* hexagonal W₃Ni₃Si₂P (P6̄2m): r2SCAN meta-GGA unit cell volume 112.0 Å³, number of formula units Z 1, volume per atom 12.45 Å³
* LaNi2Al3 (P6/mmm): r2SCAN+rVV10 unit cell volume 100.2 Å³, number of formula units Z 1
* Ru4Ge3Si (R3): LAK conventional cell volume (hexagonal axes) 348.0 Å³, number of formula units Z 3, volume per atom 14.50 Å³
* orthorhombic ordered Sc₀.₅In₀.₅N (Pmmn): r2SCAN meta-GGA cell volume 96.02 Å³, number of atoms in the cell 8
* cubic LiMoFeAl (F4̄3m): r2SCAN meta-GGA conventional cell volume 196.2 Å³, number of formula units Z 4, volume per atom 12.26 Å³
* AlRhO2 (R-3m): r2SCAN meta-GGA unit cell volume (hexagonal axes, Z = 3) 120.6 Å³
* KMo4O6 (P4/mbm): DFT (PBEsol) cell volume 263.3 Å³, number of atoms in the cell 22, volume per atom 11.97 Å³
* tetragonal NbTaGe (I4/mmm): r2SCAN meta-GGA cell volume V (12 atoms) 207.7 Å³
* cubic Ga₄C (P4̄3m): DFT-LDA unit cell volume 77.30 Å³, number of atoms in the cell 5
* monoclinic CsScSn₂O₆ (P2/m): r2SCAN+rVV10 unit-cell volume (20 atoms) 333.6 Å³, volume per atom 16.68 Å³
* tetragonal SrPtSi₃ (I4mm): r2SCAN+SOC cell volume V 184.7 Å³, number of atoms in the cell 10, volume per atom 18.47 Å³
* orthorhombic NbOSe (Cmmm): SevenNet-0 (machine-learned potential) volume of the unit cell 202.2 Å³, number of formula units Z 4, volume per atom 16.85 Å³